Computed values

When CrCuBaS3 [P21/m] is calculated with r²SCAN, the quadrupole coupling size (Cu) is 5.08 MHz, the highest NQR line (Cu) is 2.54 MHz, the field gradient Vzz (Cr) is -2.48 ×10²¹ V/m², the field gradient's asymmetry (Cr) is 0.52, the quadrupole coupling size (Cr) is 9.01 MHz and the highest NQR line (Cr) is 4.70 MHz.